First-principles data

## lead(II) oxide (No. 85)
HSE06+D3 results
cell volume V (60 atoms): 1256 Å³

## YBi₇Ti₆O₂₄ (No. 1)
DFT-r2SCAN results
cell volume V (38 atoms): 486.8 Å³